| compound | symmetry | case | theory | theoretical Eg [eV] |
|---|---|---|---|---|
| Y3GeC | Pm-3m, #221 | - | WC | 0.00 |
| CuY2Mg2(010) surface | Ibam, #72 | t_film = 13.5 Å | HSE12 | 0.00 |
| Al2Cu4Ni | I4mm, #107 | - | HSE06 hybrid DFT | 0.00 |
| ZnCa2Si3 | Imm2, #44 | - | r2SCAN meta-GGA | 0.00 |
| RhGaO3 | P63/mmc, #194 | - | DD-RSH-CAM with spin-orbit coupling | 4.11 |
| calcium carbide | I4/mmm, #139 | - | DFT (PBEsol) | 1.05 |
| Nb2SnBa3O9 | P-3m1, #164 | - | HSE06 hybrid DFT | 2.06 |
| Zn2HgCdSe4 | Cm, #8 | +1% [100] uniaxial strain | HSE06 hybrid DFT | 1.26 |
| VCaO3 | C2/c, #15 | - | HSE06 hybrid DFT | 1.56 |
| potassium gallium hydride | P42/nmc, #137 | - | HSE06 hybrid DFT | 5.65 |
| PtPbKBr6 | P1, #1 | - | r2SCAN+rVV10 | 0.70 |
| Ru2Sb3P | Pm | - | HSE06 hybrid DFT | 0.36 |
| Al2Y6C | Fm-3m, #225 | - | DFT (PBEsol) | 0.00 |
| BeZnSn2As4 | I-4 | - | HSE06 hybrid DFT | 1.15 |
| Ca(N3)2 | Fddd | - | r2SCAN meta-GGA | 3.92 |
| tellurium hexafluoride | R-3, #148 | - | HSE06 hybrid DFT | 6.80 |